Simulation summary

Compound; Space group; Method; Absorption cross section per particle volume (C_abs/V) for a small sphere immersed in water, 400 to 700 nm [μm²/μm³]; Absorption cross section per particle volume (C_abs/V) for a small sphere immersed in water, 700 to 1350 nm [μm²/μm³]
Sc6RhIr5; Cmmm; r2SCAN; 23; 3.8
LiPb2PdO6; P21/c; r2SCAN; 8.3; 6.3
Pt2RhSb; Cmmm; r2SCAN; 8.7; 3.0
MgPd14Sn; P4/mmm; r2SCAN; 18; 3.7
K2YbCuCl6; Fm-3m; r²SCAN+rVV10; 0.42; 0.39
Pd2In; Pnma; r2SCAN; 24; 4.4
Ca3Mg2In4; C2/m; r2SCAN; 17; 3.1
ThPtH; P21/m; r2SCAN; 13; 8.2
La2Au3Zn6; P-62m; r2SCAN; 17; 3.8
Ti2TaPd8; C2/m; r2SCAN; 8.9; 4.2
Li6Au5Zn; C2/m; r2SCAN; 18; 2.4
Hf3C2S; P63/mmc; r2SCAN; 21; 6.2
YSc5Se6; C2/m; r2SCAN; 42; 9.2
HoOs2; P63/mmc; r2SCAN; 11; 3.6
MgNiAl; Pnma; r2SCAN; 17; 4.0
Ru3RhAl4; P4/mmm; r2SCAN; 23; 7.1
BaGa2Si2; Cmcm; r2SCAN; 7.4; 2.8
Pd5Zn2Sb; Fmm2; r2SCAN; 20; 4.9
PrSi; Pnma; r2SCAN; 13; 5.6
SrRhZn4; Pmma; r2SCAN; 24; 4.8
Ti2InN; P63/mmc; r2SCAN; 15; 4.8
PaRu3Ga2; P-3m1; r2SCAN; 9.0; 3.8
Y5SbS5; C2/m; r²SCAN+rVV10; 7.1; 26
Zr4SiC2; Cmcm; r2SCAN; 13; 6.8